Simulation summary

| Compound | Symmetry | Method | Result |
|---|---|---|---|
| SbSeCl | Pnma | r²SCAN+rVV10 | unit-cell volume (Z = 4) 328.2 Å³; volume per atom 27.35 Å³ |
| AgGa5S4Se4 | #111 | r2SCAN | conventional cell volume 329.1 Å³; number of atoms in the cell 14 |
| CsFeGeO4 | #173 | r2SCAN | unit cell volume (14 atoms) 254.0 Å³ |
| Lu2IrCrO8 | Cmmm | PET-OMat-S (machine-learned potential) | cell volume 296.7 Å³; number of formula units Z 2 |
| Sr2CuO3 | Immm | PET-OMat-S (machine-learned potential) | unit cell volume (Z = 2) 178.6 Å³; volume per atom 14.88 Å³ |
| Rb2CaHfSe4 | C2/m | PBEsol | volume of the conventional unit cell 453.2 Å³; number of atoms in the cell 16 |
| Ge5Si | #119 | r2SCAN | conventional cell volume (12 atoms) 267.8 Å³ |
| SnO2 | Pbca | SevenNet-0 (machine-learned potential) | unit cell volume (Z = 8) 316.6 Å³ |
| GdCu3Al4O12 | Im-3 | r²SCAN+U | cell volume 362.0 Å³; number of formula units Z 2 |
| La2InS4Cl | #12 | r2SCAN | volume of the unit cell 378.6 Å³; number of formula units Z 2 |
| K2SnCl6 | R-3 | r²SCAN+rVV10 | cell volume (hexagonal axes, Z = 3) 726.6 Å³ |
| C15 HfZn2 | #227 | r²SCAN+SOC | unit cell volume (24 atoms) 385.6 Å³ |
| CoPt2Be | P4/mmm | PBE | conventional cell volume (4 atoms) 50.40 Å³ |
| CsZr4N5 | #166 | r²SCAN+rVV10 | cell volume (hexagonal axes, 30 atoms) 421.8 Å³ |
| Sc2ZrSiO7 | #8 | SevenNet-l3i5 (machine-learned potential) | unit cell volume 297.4 Å³; number of formula units Z 2 |
| As2Te2Se | Immm | PBEsol | conventional cell volume (10 atoms) 255.2 Å³ |